When the Sb_Sn defect in Na3Sn2ClF6 (space group R-3c, rhombohedral) is calculated with r2SCAN with HSE06 band edges, the (+/0) thermodynamic transition level above the valence band edge is 3.00 eV, the (+/0) thermodynamic transition level below the conduction band edge is 1.23 eV, the (0/-) thermodynamic transition level above the valence band edge is 3.30 eV and the (0/-) thermodynamic transition level below the conduction band edge is 0.93 eV.
We ran DFT (r2SCAN) on the Zr_Al-V_Al associate in wurtzite AlN (space group P63mc, hexagonal) (remark: at or just beyond a band edge in HSE06) and found that its (2-/3-) thermodynamic transition level above the valence band edge is 5.33 eV.